DFT results

We ran r²SCAN on ZrN (P63/mmc) and found that its D_calc is 7.12 g/cm^3, its energy relative to competing phases is 141 meV atom⁻¹, its E_coh is 7.04 eV atom⁻¹ and its density of states at the Fermi level is 0.20 per eV per atom. Experimentally, ZrN (NaCl type, Fm-3m) has a cohesive energy of 7.48 eV per atom. Experimentally, ZrN (fcc, Fm-3m) has a density of 7.32 g/cm³.

We ran r2SCAN+rVV10 on a-La0.6Hf0.4Ox (remark: a learned potential made the glass) and found that its material density is 7.32 g/cm^3.

We ran r²SCAN on Cu1 Ga2 Li1 Te4 (I-42m, No. 121) and found that its D_calc is 5.279 g/cm^3, its mean distance to the closest neighbouring atom is 2.606 Å, its lattice parameter a is 6.046 Å, its c-axis length is 12.40 Å and its mean Li-site bond distance (CN = 4) is 2.676 Å.

We ran r2SCAN+D3(BJ) on ordered YClI1.5Br0.5 (P1, No. 1) and found that its D_calc is 3.775 g/cm^3, its mean distance to the closest neighbouring atom is 2.806 Å, its lattice parameter a is 7.081 Å, its lattice constant b is 7.221 Å, its c-axis length is 7.254 Å and its mean Y-site bond distance (CN = 6) is 2.862 Å.

When Al1 Mo4 N5 (R3m, No. 160) is calculated with r²SCAN, the D_calc is 8.22 g/cm^3, the energy relative to competing phases is 103 meV atom⁻¹, the E_coh is 5.66 eV atom⁻¹ and the density of states at the Fermi level is 0.30 per eV per atom.

When Cu2 In2 O5 (P21212, No. 18) is calculated with r2SCAN+U, the D_calc is 6.72 g/cm^3 and the energy relative to competing phases is 16 meV atom⁻¹.

We ran r²SCAN on Ge2 Ni4 Y1 (Pnma, No. 62) and found that its D_calc is 7.96 g/cm^3, its energy relative to competing phases is 93 meV atom⁻¹, its E_coh is 4.80 eV atom⁻¹ and its density of states at the Fermi level is 0.55 per eV per atom.

When Cd1 Na2 O4 Si1 (Pc, No. 7) is calculated with r²SCAN, the D_calc is 3.79 g/cm^3, the energy relative to competing phases is 6 meV atom⁻¹ and the E_coh is 4.63 eV atom⁻¹.

We ran r2SCAN+U on Ca1 Ho1 O6 V2 (Pc, No. 7) and found that its D_calc is 6.12 g/cm^3 and its energy relative to competing phases is -3 meV atom⁻¹.

When Cr1 N4 Nb3 (R-3m, No. 166) is calculated with GGA-PBEsol, the D_calc is 8.047 g/cm^3, the mean distance to the closest neighbouring atom is 2.136 Å, the lattice parameter a is 3.061 Å, the c-axis length is 29.51 Å and the mean Nb-site bond distance (CN = 6) is 2.182 Å.

We ran r2SCAN+rVV10 on Al7Sn2GeSiSb7 (P3m1) and found that its D_calc is 4.40 g/cm^3, its energy relative to competing phases is 48 meV atom⁻¹ and its E_coh is 3.56 eV atom⁻¹.

When Ca1 Si2 Zn2 (I4/mmm, No. 139) is calculated with r²SCAN, the D_calc is 4.22 g/cm^3, the energy relative to competing phases is 10 meV atom⁻¹, the E_coh is 3.21 eV atom⁻¹ and the density of states at the Fermi level is 0.15 per eV per atom.

When S8 Ta3 W1 (Imm2, No. 44) is calculated with r2SCAN+rVV10, the D_calc is 7.13 g/cm^3.

We ran r2SCAN+rVV10 on a-Zr0.45Ti0.27Ta0.21Lu0.07Ox (remark: a learned potential made the glass) and found that its material density is 6.05 g/cm^3.

We ran r2SCAN+rVV10 on amorphous As16Sn13Se71 (remark: a learned potential made the glass) and found that its material density is 4.59 g/cm^3.

When Bi3 Ru1 (Im-3, No. 204) is calculated with r²SCAN, the D_calc is 10.56 g/cm^3, the E_coh is 3.16 eV atom⁻¹ and the density of states at the Fermi level is 1.067 per eV per atom.

When Ca1 Cd1 Se2 (Pmn21, No. 31) is calculated with r²SCAN, the D_calc is 4.68 g/cm^3, the energy relative to competing phases is 15 meV atom⁻¹ and the E_coh is 3.58 eV atom⁻¹.

When Ta9O21(PO4) (I-4) is calculated with r²SCAN, the D_calc is 7.32 g/cm^3, the energy relative to competing phases is -10 meV atom⁻¹ and the E_coh is 7.22 eV atom⁻¹.

When Cu1 In3 P2 Te2 (P-4m2, No. 115) is calculated with r²SCAN, the D_calc is 5.39 g/cm^3, the energy relative to competing phases is 12 meV atom⁻¹ and the E_coh is 3.16 eV atom⁻¹.

We ran r²SCAN on Co0.56Si0.16Zr0.15B0.13 metallic glass (remark: a learned potential made the glass) and found that its material density is 7.37 g/cm^3.

We ran r²SCAN on Nb8 Si1 (P4/mmm, No. 123) and found that its D_calc is 8.10 g/cm^3, its energy relative to competing phases is 10 meV atom⁻¹, its E_coh is 6.44 eV atom⁻¹ and its density of states at the Fermi level is 0.92 per eV per atom.

When MgCdNiO4 (Imma) is calculated with r²SCAN, the D_calc is 5.57 g/cm^3, the energy relative to competing phases is 62 meV atom⁻¹ and the E_coh is 4.25 eV atom⁻¹.

When Hf5ZrS2 (C2) is calculated with r²SCAN, the D_calc is 10.48 g/cm^3, the mean distance to the closest neighbouring atom is 2.442 Å, the lattice parameter a is 10.13 Å, the lattice constant b is 5.839 Å, the c-axis length is 6.519 Å and the ∠(a, c) of the conventional cell is 120.6 °.

We ran HSE on Be1 Mg3 S4 (I-42m, No. 121) and found that its D_calc is 2.148 g/cm^3, its mean distance to the closest neighbouring atom is 2.256 Å, its lattice parameter a is 5.479 Å, its c-axis length is 10.83 Å and its mean Mg-site bond distance (CN = 4) is 2.445 Å.